Computed values

We ran LDA on InI (Cmcm) (under an applied pressure of 3 GPa) and found that its average electron effective mass is 0.13 mₑ. We ran r2SCAN+rVV10 with independent particles and HSE06's gap on ZnIn2S4 (Pc) (gap: HSE06, wavelength: 589, thickness: 500) and found that its polarization anisotropy of the absorption onset is 0.09 eV, its abs. coeff. (589 nm) is 0.00 per μm, its photovoltaic efficiency limit for an absorber thickness of 500 nm is 8.0 % and its high-frequency dielectric constant ε∞ in the independent-particle approximation is 5.54. When ZnIn2S4 (phase not stated) is measured, the electronic permittivity is 6 (in the basal plane, 300 K, uniaxial (non-spinel) modification, infrared).